Computed values

crystal; space group; functional; result
monoclinic HfNb₃N₆; P2₁/m; DFT (r2SCAN); "volume of the unit cell (20 atoms) 218.4 Å³; volume per atom 10.92 Å³"
rhombohedral ZrTiV₃Ni; R3m; DFT (r2SCAN); volume of the unit cell (hexagonal axes, 18 atoms) 269.7 Å³